{"compound": "Cu2PuBr6", "space_group": "P21/c", "method": "r²SCAN+rVV10", "VB effective density of states at 300 K [cm^-3]": 5.8e+20, "energy offset ΔE to the next same-spin valence band [eV]": 0.00, "energy separation between the spin-up and spin-down valence-band maxima [eV]": 0.14}
{"compound": "CoMnFe(PO4)3", "space_group": "Pm", "method": "r²SCAN+U", "VB effective density of states at 300 K [cm^-3]": 1.7e+20, "energy offset ΔE to the next same-spin valence band [eV]": 0.17, "energy separation between the spin-up and spin-down valence-band maxima [eV]": 0.02}
{"compound": "Mn2P5O16", "space_group": "P2/c", "method": "r²SCAN+U", "VB effective density of states at 300 K [cm^-3]": 2.5e+20, "energy offset ΔE to the next same-spin valence band [eV]": 0.00, "energy separation between the spin-up and spin-down valence-band maxima [eV]": 1.61}
{"compound": "K2AcPuS4", "space_group": "P2/m", "method": "r²SCAN+rVV10", "VB effective density of states at 300 K [cm^-3]": 1.4e+20, "energy offset ΔE to the next same-spin valence band [eV]": 0.00, "energy separation between the spin-up and spin-down valence-band maxima [eV]": 1.58}
{"compound": "K2AgF4", "space_group": "P2_1/c", "method": "r2SCAN meta-GGA", "VB effective density of states at 300 K [cm^-3]": 1.4e+21, "energy offset ΔE to the next same-spin valence band [eV]": 0.00, "energy separation between the spin-up and spin-down valence-band maxima [eV]": 0.44}
{"compound": "CaIrF6", "space_group": "R-3", "method": "r2SCAN meta-GGA", "VB effective density of states at 300 K [cm^-3]": 1.7e+21, "energy offset ΔE to the next same-spin valence band [eV]": 0.00, "energy separation between the spin-up and spin-down valence-band maxima [eV]": 0.30}
{"compound": "ZnPuF6·3H2O", "space_group": "C2/c", "method": "r2SCAN meta-GGA", "VB effective density of states at 300 K [cm^-3]": 9.1e+20, "energy offset ΔE to the next same-spin valence band [eV]": 0.00, "energy separation between the spin-up and spin-down valence-band maxima [eV]": 0.84}
{"compound": "SrRhTeO6", "space_group": "P-31c", "method": "r2SCAN meta-GGA", "VB effective density of states at 300 K [cm^-3]": 1.5e+20, "energy offset ΔE to the next same-spin valence band [eV]": 0.00, "energy separation between the spin-up and spin-down valence-band maxima [eV]": 0.23}
{"compound": "Li6MnFe2O6", "space_group": "C2/m", "method": "r²SCAN+U", "VB effective density of states at 300 K [cm^-3]": 1.3e+21, "energy offset ΔE to the next same-spin valence band [eV]": 0.00, "energy separation between the spin-up and spin-down valence-band maxima [eV]": 0.82}
{"compound": "joegoldsteinite (MnCr2S4)", "method": "r2SCAN meta-GGA", "VB effective density of states at 300 K [cm^-3]": 9.4e+20, "energy offset ΔE to the next same-spin valence band [eV]": 0.00, "energy separation between the spin-up and spin-down valence-band maxima [eV]": 0.00}
{"compound": "EuGeN2", "space_group": "I-42d", "method": "r2SCAN meta-GGA", "VB effective density of states at 300 K [cm^-3]": 9.6e+20, "energy offset ΔE to the next same-spin valence band [eV]": 0.00, "energy separation between the spin-up and spin-down valence-band maxima [eV]": 2.58}
{"compound": "CsZnNpSe3", "space_group": "Cmcm", "method": "r²SCAN+rVV10", "VB effective density of states at 300 K [cm^-3]": 8.4e+19, "energy offset ΔE to the next same-spin valence band [eV]": 0.00, "energy separation between the spin-up and spin-down valence-band maxima [eV]": 1.78}
{"compound": "AuCrF6", "space_group": "R-3", "method": "r²SCAN+U", "VB effective density of states at 300 K [cm^-3]": 1e+21, "energy offset ΔE to the next same-spin valence band [eV]": 0.00, "energy separation between the spin-up and spin-down valence-band maxima [eV]": 0.27}
{"compound": "Cs2LiPdF6", "space_group": "C2/m", "method": "r2SCAN meta-GGA", "VB effective density of states at 300 K [cm^-3]": 1.2e+21, "energy offset ΔE to the next same-spin valence band [eV]": 1.46, "energy separation between the spin-up and spin-down valence-band maxima [eV]": 1.33}
{"compound": "CsAgPu2S4", "space_group": "Cmcm", "method": "r²SCAN+rVV10", "VB effective density of states at 300 K [cm^-3]": 5.7e+18, "energy offset ΔE to the next same-spin valence band [eV]": 0.21, "energy separation between the spin-up and spin-down valence-band maxima [eV]": 1.26}
{"compound": "LiNpClF4", "space_group": "C2/m", "method": "r2SCAN meta-GGA", "VB effective density of states at 300 K [cm^-3]": 1.1e+21, "energy offset ΔE to the next same-spin valence band [eV]": 0.01, "energy separation between the spin-up and spin-down valence-band maxima [eV]": 1.08}
{"compound": "Gd3Bi5O12", "space_group": "I-43m", "method": "r2SCAN meta-GGA", "VB effective density of states at 300 K [cm^-3]": 1.3e+20, "energy offset ΔE to the next same-spin valence band [eV]": 0.00, "energy separation between the spin-up and spin-down valence-band maxima [eV]": 0.04}
{"compound": "PaV3O6", "space_group": "R3", "method": "r²SCAN+U", "VB effective density of states at 300 K [cm^-3]": 4.3e+20, "energy offset ΔE to the next same-spin valence band [eV]": 0.00, "energy separation between the spin-up and spin-down valence-band maxima [eV]": 0.05}
{"compound": "NiSb2F12", "space_group": "P-1", "method": "r²SCAN+U+rVV10", "VB effective density of states at 300 K [cm^-3]": 2e+21, "energy offset ΔE to the next same-spin valence band [eV]": 0.02}
{"compound": "Eu2Si2O7", "space_group": "Pnma", "method": "r2SCAN meta-GGA", "VB effective density of states at 300 K [cm^-3]": 1.2e+20, "energy offset ΔE to the next same-spin valence band [eV]": 0.00, "energy separation between the spin-up and spin-down valence-band maxima [eV]": 0.60}
{"compound": "SrMn4O8", "space_group": "C2/m", "method": "r²SCAN+U", "VB effective density of states at 300 K [cm^-3]": 4.7e+19, "energy offset ΔE to the next same-spin valence band [eV]": 0.02, "energy separation between the spin-up and spin-down valence-band maxima [eV]": 1.59}
{"compound": "La4CrOS6", "space_group": "Cm", "method": "r2SCAN meta-GGA", "VB effective density of states at 300 K [cm^-3]": 4.5e+19, "energy offset ΔE to the next same-spin valence band [eV]": 1.17, "energy separation between the spin-up and spin-down valence-band maxima [eV]": 0.12}
{"compound": "RbNaPuCl6", "space_group": "P-31c", "method": "r²SCAN+rVV10", "VB effective density of states at 300 K [cm^-3]": 3.2e+20, "energy offset ΔE to the next same-spin valence band [eV]": 0.00, "energy separation between the spin-up and spin-down valence-band maxima [eV]": 0.80}
{"compound": "CsRbFe2Se4", "space_group": "C2", "method": "r²SCAN+rVV10", "VB effective density of states at 300 K [cm^-3]": 3.3e+19, "energy offset ΔE to the next same-spin valence band [eV]": 0.17, "energy separation between the spin-up and spin-down valence-band maxima [eV]": 0.03}